* Cu2TlBSe4 [I-4]: HSE06 cell volume V 339.5 Å³, number of formula units Z 2
* ordered Hf$_{0.2}$Ti$_{0.8}$N [Immm, #71]: PBE cell volume V (20 atoms) 203.1 Å³
* ZrSSe [P3m1, #156]: MACE-MPA-0+D3(BJ) (machine-learned potential) cell volume V 70.06 Å³, number of atoms in the cell 3, volume per atom 23.35 Å³
* CBr$_2$Se$_4$ [Pna2$_1$, #33]: vdW-DF3-opt2 (remark: doubtful: it relaxed to a cell whose proportions differ from the given one's by over 8%) cell volume V 736.7 Å³, number of formula units Z 4
* iridarsenite (IrAs2) [P21/c]: PBEsol cell volume V 209.0 Å³, number of formula units Z 4
* Ag2CuIn [P4/mmm]: r2SCAN cell volume V (4 atoms) 67.73 Å³
* sulvanite-type Cu3VTe4 [P-43m]: r2SCAN cell volume V (Z = 1) 205.9 Å³
* RhIr$_3$Co$_2$Ta$_2$ [Fmmm, #69]: PBEsol cell volume V 436.9 Å³, number of atoms in the cell 32, volume per atom 13.65 Å³
* Ge3Si [P-4m2]: r2SCAN cell volume V 88.25 Å³, number of formula units Z 1, volume per atom 22.06 Å³
* Ti2Ni2GeSi [P4mm]: r2SCAN cell volume V 81.40 Å³, number of atoms in the cell 6, volume per atom 13.57 Å³
* In$_3$ScN$_4$ [P-43m, #215]: SevenNet-0 (machine-learned potential) cell volume V 126.1 Å³, number of formula units Z 1
* Ti2Ta2Se7Te [Pm]: r²SCAN+D3(BJ) cell volume V (12 atoms) 271.9 Å³
* CrVO4-type AlPO$_4$: r²SCAN+D4 cell volume V 228.2 Å³, number of formula units Z 4, volume per atom 9.509 Å³
* Ag2SrGeSi [No. 42]: PBEsol cell volume V 403.0 Å³, number of atoms in the cell 20, volume per atom 20.15 Å³
* Ga$_2$Cu$_2$CaLa [P-3m1, #164]: r²SCAN+D3(BJ)+SOC cell volume V 126.1 Å³, number of atoms in the cell 6
* W2Ru3Cu3 [Amm2]: HSE06 cell volume V (Z = 2) 212.8 Å³
* V$_2$O$_5$ [Pbcm, #57]: r²SCAN+rVV10 cell volume V (56 atoms) 566.2 Å³, volume per atom 10.11 Å³
* Ca$_3$ScNBi$_2$ [Immm, #71]: PBEsol cell volume V (Z = 2) 342.2 Å³, volume per atom 24.44 Å³
* rock-salt PrP: PBE cell volume V 210.5 Å³, number of atoms in the cell 8
* MnP-type PdSi [Pnma]: PBEsol cell volume V (8 atoms) 116.3 Å³
* Y$_4$N$_3$ [R-3m, #166]: r2SCAN cell volume V (hexagonal axes) 364.4 Å³, number of atoms in the cell 21
* CH$_3$Cl$_3$Sn [Pnma, #62]: rVV10 cell volume V 610.3 Å³, number of formula units Z 4
* Pt$_2$HfSe$_3$Te$_3$ [P3m1, #156]: rVV10 cell volume V (9 atoms) 230.3 Å³, volume per atom 25.59 Å³
* Mn3Fe4F18 [I-43m]: r²SCAN+U+rVV10 cell volume V 548.0 Å³, number of atoms in the cell 50
* Sr3Al2O6 [I4/mmm]: PBEsol cell volume V 281.8 Å³, number of atoms in the cell 22
* AlPbRh$_4$Sc$_2$ [P4/mmm, #123]: r2SCAN cell volume V 127.6 Å³, number of atoms in the cell 8
* Sc$_2$PSe [Pmmn, #59]: PBEsol cell volume V (8 atoms) 151.3 Å³
* Ga$_3$ZnSc$_3$Ge$_2$ [P-62m, #189]: PBEsol cell volume V (Z = 1) 154.7 Å³
* WHfO$_4$ [P-42$_1$m, #113]: mBEEF cell volume V 141.0 Å³, number of atoms in the cell 12
* Mn$_2$PtPd [F-43m, #216]: PBEsol (remark: not the ground state) cell volume V 229.1 Å³, number of formula units Z 4
* Mg$_3$CaSi$_2$ [Pn-3m, #224]: r2SCAN cell volume V 285.5 Å³, number of formula units Z 2
* SbAlCl6 [C2/m]: HSE06+D3 cell volume V (32 atoms) 1033 Å³, volume per atom 32.27 Å³